According to r²SCAN, ScMgPtCu (F-43m) has an energy above hull (E_hull) of 25 meV per atom, a cohesive energy of 4.54 eV atom⁻¹, a DOS at EF of 0.53 per eV per atom, a Sommerfeld parameter γ from the bare DOS at EF of 4.96 mJ/(mol K²), a ρ of 8.34 g/cc and a ΔHf (incl. SOC) of -0.697 eV atom⁻¹.
According to PBEsol+DMFT, Rh3Cu4Ni (Cmmm) has an electronic specific heat coefficient of 49.368 mJ/(mol K²).
At the r²SCAN+U level, ε-titanium(II) oxide (TiO) shows a heat capacity Cp at 300 K of 38.4 J/(mol K), a mass-specific heat capacity at 300 K of 0.600 J/(g K) and an electronic specific heat Cel of 0.2 J/(mol K). Experiment gives TiO (α) a heat capacity of 9.55 cal/(mol K) (298 K).
According to r²SCAN+rVV10, Ac4NiRhBr2 (P2/m) has an energy above hull (E_hull) of 0.0 meV per atom, a cohesive energy of 4.75 eV atom⁻¹, a DOS at EF of 0.49 per eV per atom, a Sommerfeld parameter γ from the bare DOS at EF of 9.28 mJ/(mol K²), a ρ of 7.84 g/cc and a ΔHf (incl. SOC) of -1.110 eV atom⁻¹.
At the r²SCAN+rVV10 level, non-crystalline (La2O3)0.397(Nb2O5)0.19(ZrO2)0.333(HfO2)0.079 (remark: a learned potential made the glass) shows a vibrational entropy (300 K) of 2.71 k_B per atom and a zero-point energy per atom of 60.9 meV per atom.
According to PBEsol+DMFT, IrRhCdGa (F-43m) has an electronic specific heat coefficient of 3.040 mJ/(mol K²).
At the r²SCAN level, Zr4Cu2In5 (P2/m) shows an energy above hull (E_hull) of 35 meV per atom, a cohesive energy of 4.21 eV atom⁻¹, a DOS at EF of 0.68 per eV per atom, a Sommerfeld parameter γ from the bare DOS at EF of 17.6 mJ/(mol K²) and a ρ of 7.87 g/cc.
According to r²SCAN, YZnSbO (P4/nmm) has a phonon entropy Sph(50 K) of 18.8 J/(mol K), a phonon entropy Sph(100 K) of 50.4 J/(mol K), a phonon entropy Sph(200 K) of 100.0 J/(mol K), a phonon entropy Sph(298 K) of 134.4 J/(mol K), a phonon entropy Sph(600 K) of 200.8 J/(mol K) and a phonon entropy Sph(1000 K) of 250.8 J/(mol K).